Within PBEsol, the cesium zinc arsenide CsZnAs (C2/m) is found to have a cell volume (12 atoms) of 379.9 Å³ and a volume per atom of 31.66 Å³.
Within PBEsol, Ti2Ge (P4/nmm) is found to have a cell volume of 94.90 Å³ and a number of formula units Z of 2.
Within PBEsol, MgZnSe2 (P3m1) is found to have a cell volume of 96.74 Å³ and a number of formula units Z of 1.
Within PET-OMat-S (machine-learned potential), MnFeF6 (R-3) (remark: not the ground state) is found to have a cell volume (hexagonal axes) of 323.7 Å³ and a number of formula units Z of 3.
Within r2SCAN+rVV10, the potassium lead antimonide KPbSb (Pnma) is found to have a cell volume (Z = 4) of 423.4 Å³.
AgSrBaSbO6 (I-4) was studied in PBEsol, where its cell volume (20 atoms) equals 277.3 Å³ and its volume per atom equals 13.87 Å³.
Within r2SCAN, Ta4C3 (R3m) is found to have a cell volume (hexagonal axes, 21 atoms) of 258.1 Å³.
Within r2SCAN, NbPO5 (P1) is found to have a cell volume of 798.0 Å³ and a number of formula units Z of 8.
V2Cu3Ir3 (P-6m2) was studied in r2SCAN+SOC, where its cell volume (Z = 1) equals 103.9 Å³.
Ge2Si3 (Imm2) was studied in PBEsol, where its cell volume (20 atoms) equals 420.3 Å³ and its volume per atom equals 21.02 Å³.
ZrTiInN (P-6m2) was studied in SevenNet-0 (machine-learned potential), where its cell volume (8 atoms) equals 128.5 Å³.
Within MACE-MPA-0 (machine-learned potential), the Zr-Co-Cu compound Zr8Co3Cu (C222) is found to have a cell volume of 448.2 Å³ and a number of atoms in the cell of 24.
GeScInTe4 (R3m) was studied in LDA, where its cell volume (hexagonal axes) equals 592.0 Å³ and its number of formula units Z equals 3.
Within SevenNet-l3i5+D3(BJ) (machine-learned potential), GaB2Sb3 (Cc) is found to have a cell volume (Z = 4) of 502.5 Å³.
Within PBE, MgCrAs2 (I-42d) is found to have a cell volume (Z = 4) of 390.4 Å³.
Within MACE-MPA-0+D3(BJ) (machine-learned potential), the strontium zirconium titanium oxide Sr2ZrTiO6 (P4/mmm) is found to have a cell volume of 133.3 Å³ and a number of formula units Z of 1.